Ba3Mn4Pd2As6 (I4/mmm) / DFT-r2SCAN / net magnetization 0.00 μB/atom
Y2Th2FeC3 (Immm) / DFT-r2SCAN / atomic volume 19.5 Å³/atom
KZn(BH4)3 (R3) / r2SCAN+rVV10 / formation energy from the elements -0.20 eV atom⁻¹
MoF4 (molybdenum tetrafluoride) (Im-3m) / r2SCAN+U / maximum on-site magnetic moment 1.23 μ_B / magnetic polarization J 0.00 T / energy advantage of parallel spin alignment over the best alternative arrangement -45.1 meV per magnetic atom
B1 calcium telluride, -3% equibiaxial strain in (111), other strain components zero / GW (G₀W₀@PBE) / computed smallest valence-to-conduction band gap at the same k-point 3.695 eV
ZrIrSb (F-43m) / r2SCAN+rVV10 / atomic volume 20.9 Å³/atom
Cr2SeS (C2) / DFT-HSE06 / Heyd–Scuseria–Ernzerhof (HSE06) energy gap Eg 1.62 eV
SnRu2Mo4Se8 (P-1) / r2SCAN+rVV10 / ρ 7.21 g/cm^3 / cohesion energy 4.69 eV atom⁻¹ / Fermi-level density of states 0.464 per eV per atom